Simulation summary

Q: What does PBEsol+D3 give for Mg2CdZn2O5 [I-4m2]?
A: The theoretical widest gap in the density of states around E_F is 1.196 eV and the theoretical energy gap between occupied and unoccupied states is 1.196 eV.

Task: estimate the r²SCAN with HSE06 band edges result for interstitial O in In3GaO6 [R-3].
Answer: unpaired electron number in the q = +1 state 1, unpaired electron number in the q = 0 state 0.00 and unpaired electron number in the q = -2 state 0.00

Task: estimate the HSE12s result for Ti2PSe2 [C2/m].
Answer: DOS within ~0.4 eV of E_F 0.305 states/eV per atom

Q: What does r2SCAN give for Pd3Au3InAl2 [P-62m, hexagonal]?
A: The unscreened plasma energy of the conduction electrons is 5.50 eV, the lowest bare plasma energy over all polarisations is 5.33 eV, the −ε_1/ε_2 at 633 nm is 0.46, the solar absorptance α_s (opaque) is 35 %, the visible transmittance T_vis at a film thickness of 10 nm is 28 % and the hyperbolic window width is 0.00 eV.

Q: What does r2SCAN give for Pd5Pt2Cu4 [C2/m]?
A: The ε_2 at 0.5 eV excluding the intraband (Drude) term is 117, the ε_2 at 0.75 eV excluding the intraband (Drude) term is 83, the ε_2 at 1 eV excluding the intraband (Drude) term is 59, the ε_2 at 1.25 eV excluding the intraband (Drude) term is 41, the ε_2 at 1.5 eV excluding the intraband (Drude) term is 30 and the ε_2 at 2 eV excluding the intraband (Drude) term is 19.

Q: What does r2SCAN give for ScAu2Zn3 [P6/mmm, hexagonal]?
A: The ε_2 at 0.5 eV excluding the intraband (Drude) term is 97, the ε_2 at 0.75 eV excluding the intraband (Drude) term is 83, the ε_2 at 1 eV excluding the intraband (Drude) term is 54, the ε_2 at 1.25 eV excluding the intraband (Drude) term is 23, the ε_2 at 1.5 eV excluding the intraband (Drude) term is 16 and the ε_2 at 2 eV excluding the intraband (Drude) term is 12.

Task: estimate the r²SCAN with spin–orbit coupling result for holes in AgZnPS4 [Pna21].
Answer: Seebeck coefficient (1e+18 cm⁻³ doping, 300 K) 537 μV K⁻¹, Seebeck coefficient (1e+19 cm⁻³ doping, 300 K) 343 μV K⁻¹, Seebeck coefficient (1e+20 cm⁻³ doping, 300 K) 182 μV K⁻¹ and Seebeck coefficient (1e+21 cm⁻³ doping, 300 K) 75 μV K⁻¹

Q: What does r²SCAN+rVV10 give for BiSb3Te6 [Pmc21, orthorhombic]?
A: The density is 6.54 g/cc, the energy above the convex hull of competing phases is 38 meV/atom and the E_coh per atom is 2.72 eV atom⁻¹.

Q: What does r²SCAN+rVV10 give for Cu2MgSiTe4(001) [I-42m, tetragonal] (top layer half a layer of Cu, then 2 Te, from the bulk band edges)?
A: The surface electron affinity is 3.68 eV.

Task: estimate the HSE06 result for a missing O atom in rhombohedral LaAlO3 [R-3c, rhombohedral].
Answer: M_tot (q = +2) 0 μB, M_tot (q = +1) 1 μB and M_tot (q = 0) 0 μB

Q: What does r2SCAN give for a neutral Al vacancy in Al2Ge2O7 [C2/c] (Al-rich)?
A: The unrelaxed formation energy E_f is 14.49 eV and the ΔM_net is 3 μB.

Q: What does r2SCAN give for Mg3Au2Ga3 [Cmcm, orthorhombic]?
A: The Fermi-level DOS projected onto Au 5d orbitals (per eV per Au atom) is 0.073, the Fermi-level DOS projected onto Ga 4s orbitals (per eV per Ga atom) is 0.052 and the Fermi-level DOS projected onto Ga 4p orbitals (per eV per Ga atom) is 0.49.

Q: What does HSE06 give for BaCaPb [P4/nmm, tetragonal] (remark: doubtful)?
A: The hole eff. mass (directional harmonic avg.) is 0.467 m0.

Task: estimate the r²SCAN+rVV10 result for FrAuS [Cmcm, orthorhombic].
Answer: ΔE_hull 0.0 meV/atom, density 7.36 g/cc and energy of formation including the spin-orbit interaction -0.834 eV atom⁻¹

Q: What does r²SCAN with spin–orbit coupling give for W2MoSe4S2 [P3m1] (remark: The undoped crystal's own electrons and holes change the coefficient by 10 μV/K or more up to 10¹⁸ per cm³ at 600 K and up to 10¹⁹ at 900 K, and the second set's often at heavier doping and lower temperature too. Those values, of which some even have their sign reversed, hang on the gap, and on giving electrons and holes the same relaxation time. r2SCAN usually makes a gap too narrow. HSE06 gives these bands a gap of 0.84 eV)?
A: The undoped thermopower S at 600 K with relaxation time inversely proportional to the DOS is -207 μV K⁻¹ and the undoped thermopower S at 900 K with relaxation time inversely proportional to the DOS is -212 μV K⁻¹.

Q: What does r²SCAN+rVV10 give for Sr2Ag4InBi3 [P-4m2, tetragonal]?
A: The volume-normalized absorption cross section of a small nanosphere in water (400–700 nm) is 17 μm²/μm³ and the volume-normalized absorption cross section of a small nanosphere in water (700–1350 nm) is 8.6 μm²/μm³.

Task: estimate the PBEsol result for Ca3Cd2Cu2As4 [P-3m1] (-0.75% biaxial strain in the (11-20) plane).
Answer: strain energy 0.931 meV/atom and ⟨σ_∥⟩ (tension positive) -0.958 GPa

Task: estimate the r²SCAN with HSE06 band edges result for a Tm dopant on an Al site in zinc-blende AlP (in the growth that favours it most) (remark: further charges may be stable).
Answer: charge-state 0 formation energy (E_F at the VB maximum) 2.10 eV and charge-state -1 formation energy (E_F at the VB maximum) 4.98 eV

Q: What does r2SCAN give for MoFeRhPt [I-4m2, tetragonal]?
A: The density of states at the Fermi level with spin-orbit coupling is 0.53 per eV per atom.

Q: What does MACE-MPA-0 (machine-learned potential) give for Mg2ScAu [F-43m, cubic]?
A: The volume per atom is 19.8 Å³/atom.

Task: estimate the HSE06+D3 result for hexagonal LiIO3.
Answer: theoretical bandgap 5.10 eV
When LiIO3 (P63) is measured, the band gap is 4.0 eV (298 K).

Q: What does HSE06 give for a N self-interstitial in Ca3AlN3 [P21/c, monoclinic] (remark: further charges may be stable)?
A: The (-/3-) thermodynamic transition level above the valence band edge is 3.00 eV and the (-/3-) thermodynamic transition level below the conduction band edge is 0.64 eV.

Q: What does r2SCAN give for Cu7P12S9Cl7 [P63mc, hexagonal]?
A: The ΔE_hull is 1 meV/atom, the E_coh per atom is 3.39 eV atom⁻¹ and the density is 3.01 g/cc.

Q: What does r2SCAN give for MnFe15 [Pm-3m, cubic] (remark: metallic, and in good metals electrons carry most of the heat)?
A: The ratio of bulk to shear moduli (K/G) is 2.27, the longitudinal wave speed c_L is 5.73 km s⁻¹, the transverse elastic wave velocity v_t is 3.02 km s⁻¹, the average sound velocity is 3.37 km s⁻¹, the θ_D is 442 K and the κ_L,min is 1.3 W m-1 K-1.

Q: What does r2SCAN give for BiFeIO6 [P-31c]?
A: The Fe-projected spin moment magnitude from a calculation with spin-orbit coupling is 3.78 μB.

Q: What does r2SCAN give for Eu(BH4)2(001) [Pbcn, orthorhombic] (top layer H, then H)?
A: The E_surf is 0.16 J m⁻².

Task: estimate the r2SCAN result for Mg2Pt(110) [I4/mcm, tetragonal].
Answer: electron work function 3.47 eV

Q: What does PBEsol give for a Zn dopant on an Al site (next to 4 P) in Ga2AlNP2 [P3m1, trigonal] (1 in 6)?
A: The theoretical energy gap between occupied and unoccupied states is 0.000 eV.

Task: estimate the r²SCAN with HSE06 band edges result for Pd on the La site in LaPdSbO6 [P312, trigonal].
Answer: (-/2-) thermodynamic transition level above the valence band edge 2.90 eV, (-/2-) thermodynamic transition level below the conduction band edge 0.65 eV, (2-/3-) thermodynamic transition level above the valence band edge 3.19 eV and (2-/3-) thermodynamic transition level below the conduction band edge 0.36 eV

Q: What does r2SCAN give for Sc6RhZn5 [Cmmm, orthorhombic]?
A: The unscreened plasma energy of the conduction electrons is 3.48 eV, the lowest bare plasma energy over all polarisations is 3.16 eV, the ħω of the lowest plasmon is 13.47 eV, the −ε_1/ε_2 at 633 nm is 0.02, the solar absorptance α_s (opaque) is 46 % and the visible transmittance T_vis at a film thickness of 10 nm is 33 %.

Q: What does MACE-MPA-0 (machine-learned potential) give for Na2NiCuAs2 [P-6m2, hexagonal]?
A: The lowest optical phonon frequency at Γ (imaginary shown as negative) is 40.45 cm-1.

Task: estimate the r²SCAN with HSE06 band edges result for Al on the N site in wurtzite AlN (in the growth that favours it most).
Answer: charge-state +4 formation energy (E_F at the VB maximum) -3.09 eV, charge-state +3 formation energy (E_F at the VB maximum) -0.29 eV, charge-state +1 formation energy (E_F at the VB maximum) 5.25 eV, charge-state 0 formation energy (E_F at the VB maximum) 8.95 eV, charge-state -1 formation energy (E_F at the VB maximum) 13.11 eV and charge-state -2 formation energy (E_F at the VB maximum) 17.91 eV